## PtZnGa in #62
r²SCAN results
elastic shear modulus: 48 GPa
Young's modulus E: 130 GPa

## lithium ditellurite (Li$_2$Te$_2$O$_5$) in #15
r²SCAN+rVV10 results
elastic shear modulus: 23 GPa
Young's modulus E: 57 GPa

## ScTa2CoB4 in Immm
r²SCAN results
elastic shear modulus: 137.5 GPa
Young's modulus E: 341 GPa

## rock-salt LaS in Fm-3m
PBE results
elastic shear modulus: 39.6 GPa
Young's modulus E: 102 GPa

## ThRu$_2$ in #227, spin-unpolarized
r²SCAN+rVV10 results
elastic shear modulus: 10.3 GPa
Young's modulus E: 30.3 GPa

## TaMoC in P21/c
r²SCAN results
elastic shear modulus: 150 GPa
Young's modulus E: 386 GPa

## Gd6IrAg2 in P-62m
r²SCAN results
elastic shear modulus: 17 GPa
Young's modulus E: 47 GPa

## CsBSe3 in P21/c
r²SCAN results
elastic shear modulus: 8 GPa
Young's modulus E: 20 GPa